rhombohedral Ba2Cu3 (space group R-3m) by r2SCAN+rVV10 → net magnetization 0.00 μ_B/atom
monoclinic double perovskite Sr2MnTeO6 by HSE06 → net magnetization 0.00 μ_B/atom
monoclinic In2Te2Se (space group Cc) by r2SCAN → net magnetization 0.00 μ_B/atom
orthorhombic Ag2Ge2RuS5 (space group Amm2) by r2SCAN+rVV10 → net magnetization 0.00 μ_B/atom
La12MgIn3 (space group P4/mmm) by r2SCAN → net magnetization 0.03 μ_B/atom
triclinic SrSc2SiO6 (space group P-1) by r2SCAN → net magnetization 0.00 μ_B/atom
hexagonal Tl2ThF6 (space group P-62m) by r2SCAN+rVV10 → net magnetization 0.00 μ_B/atom
CsK2FeCl5 (space group I4/mcm) by r2SCAN+U+rVV10 → net magnetization 0.00 μ_B/atom